First-principles data

Mg2GeS4 (Pnma), Mg vacancy, site 4c at 0.23 0.25 0.5, in the growth that favours it most
functional: r2SCAN with HSE06 band edges
remark: further charges may be stable
energy of formation for net charge +2 with the electron chemical potential at the VBM: 0.80 eV
energy of formation for net charge 0 with the electron chemical potential at the VBM: 2.23 eV
energy of formation for net charge -1 with the electron chemical potential at the VBM: 3.50 eV
energy of formation for net charge -2 with the electron chemical potential at the VBM: 4.84 eV

NbCuS$_3$ (Pnma), Mg on the Cu site, optimal growth conditions for forming the defect
functional: r2SCAN with HSE06 band edges
energy of formation for net charge +1 with the electron chemical potential at the VBM: 0.33 eV
energy of formation for net charge 0 with the electron chemical potential at the VBM: 1.28 eV

stibioclaudetite (SbAsO3) (P21/c), Sn on Sb's site, in the growth that favours it most
functional: r2SCAN+rVV10 with HSE06 band edges
energy of formation for net charge 0 with the electron chemical potential at the VBM: 1.97 eV
energy of formation for net charge -1 with the electron chemical potential at the VBM: 3.62 eV

Li2GeO3 (Cmc21), Cr on Li's site, in the growth that favours it most
functional: r2SCAN with HSE06 band edges
remark: further charges may be stable
energy of formation for net charge +3 with the electron chemical potential at the VBM: -4.85 eV
energy of formation for net charge +2 with the electron chemical potential at the VBM: -4.31 eV
energy of formation for net charge +1 with the electron chemical potential at the VBM: -1.54 eV
energy of formation for net charge 0 with the electron chemical potential at the VBM: 3.12 eV
energy of formation for net charge -1 with the electron chemical potential at the VBM: 7.32 eV

Mg6SeS5 (C2/m), Mg vacancy, site 8j at 0.24 0.33 0.75, in the growth that favours it most
functional: r2SCAN with HSE06 band edges
energy of formation for net charge +2 with the electron chemical potential at the VBM: 0.94 eV
energy of formation for net charge +1 with the electron chemical potential at the VBM: 2.44 eV
energy of formation for net charge 0 with the electron chemical potential at the VBM: 2.63 eV
energy of formation for net charge -1 with the electron chemical potential at the VBM: 3.05 eV
energy of formation for net charge -2 with the electron chemical potential at the VBM: 3.99 eV

ZnMgTe$_2$ (P$\bar{4}$m2), missing Zn atom, optimal growth conditions for forming the defect
functional: r2SCAN+rVV10 with HSE06 band edges
remark: further charges may be stable
energy of formation for net charge +3 with the electron chemical potential at the VBM: 1.89 eV
energy of formation for net charge +2 with the electron chemical potential at the VBM: 1.63 eV
energy of formation for net charge 0 with the electron chemical potential at the VBM: 2.19 eV
energy of formation for net charge -1 with the electron chemical potential at the VBM: 2.46 eV
energy of formation for net charge -2 with the electron chemical potential at the VBM: 3.61 eV

C$_{16}$H$_{14}$CuIN$_2$S$_3$ (P$\bar{1}$), missing H atom, Wyckoff 2i, x = 0.18, y = 0.92, z = 0.2, at equilibrium with the decomposition phases
functional: r2SCAN+rVV10 with HSE06 band edges
remark: further charges may be stable
energy of formation for net charge 0 with the electron chemical potential at the VBM: 2.36 eV
energy of formation for net charge -1 with the electron chemical potential at the VBM: 4.12 eV

hexagonal Li$_2$O$_2$, F on the O site, chemical potentials set by the host's decomposition products
functional: r2SCAN with HSE06 band edges
remark: further charges may be stable
energy of formation for net charge 0 with the electron chemical potential at the VBM: 1.17 eV
energy of formation for net charge -1 with the electron chemical potential at the VBM: 2.76 eV

InAlN2 (I-42d), N on Al's site, in equilibrium with the phases into which the crystal would decompose
functional: r2SCAN with HSE06 band edges
energy of formation for net charge +2 with the electron chemical potential at the VBM: 4.09 eV
energy of formation for net charge +1 with the electron chemical potential at the VBM: 5.25 eV
energy of formation for net charge 0 with the electron chemical potential at the VBM: 7.59 eV

CaGa2P2 (P63/mmc), Si on P's site, in the growth that favours it most
functional: r2SCAN with HSE06 band edges
energy of formation for net charge 0 with the electron chemical potential at the VBM: 0.42 eV
energy of formation for net charge -1 with the electron chemical potential at the VBM: 0.43 eV

La$_4$Si$_2$O$_7$Se$_3$ (I4$_1$/amd), H interstitial defect, optimal growth conditions for forming the defect
functional: r2SCAN with HSE06 band edges
energy of formation for net charge +1 with the electron chemical potential at the VBM: -0.13 eV
energy of formation for net charge -1 with the electron chemical potential at the VBM: 3.79 eV

ZrGeTe$_4$ (Cmc2$_1$), missing Te atom, at (0, 0.48, 0.47) on Wyckoff site 4a, growth optimized to form this defect
functional: r2SCAN+rVV10 with HSE06 band edges
remark: further charges may be stable
energy of formation for net charge 0 with the electron chemical potential at the VBM: 0.48 eV